Computed values

1. Al$_{12}$Ti$_{17}$ (No. 217): r2SCAN magnetic moment 0.00 μ_B/atom
2. CrRaS$_2$ (No. 129): TASK magnetic moment 1.00 μ_B/atom
3. Cu$_2$AgPSe$_4$ (No. 82): HSE06+D3 magnetic moment 0.00 μ_B/atom
4. Ca2ScTcO6 (P21/c): r2SCAN magnetic moment 0.20 μ_B/atom
5. HfCr$_2$K$_3$Se$_6$ (No. 12): r2SCAN+rVV10 magnetic moment 0.58 μ_B/atom
6. Ti$_5$YSr$_4$O$_{15}$ (No. 12): r2SCAN+U magnetic moment 0.04 μ_B/atom
7. GaNi$_6$Cr (No. 123): r2SCAN magnetic moment 0.17 μ_B/atom
8. RhNiCo (No. 11): r2SCAN magnetic moment 1.22 μ_B/atom
9. Rh$_3$MnS$_4$ (No. 215): r2SCAN magnetic moment 0.00 μ_B/atom
10. Hf2ZrB6 (P6/mmm): r2SCAN magnetic moment 0.00 μ_B/atom
11. AlRh$_4$FeTi$_2$B$_2$ (No. 127): r2SCAN (remark: the magnetic order is undecided) magnetic moment 0.03 μ_B/atom
12. IrTiGe (No. 62): r2SCAN magnetic moment 0.00 μ_B/atom
13. perovskite-type Mn$_4$C (No. 221), +3.6% axial strain along [001] at fixed cross-section: PBEsol (remark: doubtful) magnetic moment 0.01 μ_B/atom
14. ZrMnCuS$_4$ (No. 74): mBEEF magnetic moment 0.57 μ_B/atom
15. beta-calcium tetraborate: r2SCAN magnetic moment 0.00 μ_B/atom
16. CaVSi4O11 (Pna21): r2SCAN+U magnetic moment 0.00 μ_B/atom
17. full-Heusler GaCo$_2$Fe, under an applied pressure of 3 GPa: r2SCAN magnetic moment 1.28 μ_B/atom; vs lab value: GaCo2Fe (Fm-3m) at ambient pressure: saturation moment per atom = 1.29 μB
18. TiZr2CrN4 (R3m): r2SCAN magnetic moment 0.25 μ_B/atom
19. NbFeF$_6$ (No. 225), FM state: PBEsol magnetic moment 0.38 μ_B/atom
20. manganese aluminum (MnAl) (No. 221): OFR2 magnetic moment 0.95 μ_B/atom
21. Cu3MnO6 (Cmmm): r2SCAN+U magnetic moment 0.01 μ_B/atom
22. SrFeRhSi2 (I-4m2): r2SCAN magnetic moment 0.00 μ_B/atom
23. Ti (Pm-3n): r2SCAN+SOC magnetic moment 0.90 μ_B/atom
24. NiCs$_2$AtO$_6$ (No. 12): r2SCAN+U magnetic moment 0.00 μ_B/atom
25. CuLaO$_2$ (No. 205): r2SCAN+U magnetic moment 0.00 μ_B/atom
26. V$_2$Ag$_2$O$_7$ (No. 12): r2SCAN magnetic moment 0.00 μ_B/atom
27. InTc (No. 139): r2SCAN+rVV10 magnetic moment 0.00 μ_B/atom
28. Mn$_3$Ti$_3$Si$_2$As (No. 189): r2SCAN magnetic moment 0.90 μ_B/atom
29. PtCo$_2$Si$_2$ (No. 127), (100) surface plane, film thickness 6.6 Å: LDA magnetic moment 0.13 μ_B/atom
30. Cu$_2$CaSrCl$_8$ (No. 97): r2SCAN magnetic moment 0.17 μ_B/atom
31. Sn$_3$ZrLa$_4$ (No. 140): r2SCAN magnetic moment 0.29 μ_B/atom
32. Cr$_2$Ti (No. 227): r2SCAN magnetic moment 0.00 μ_B/atom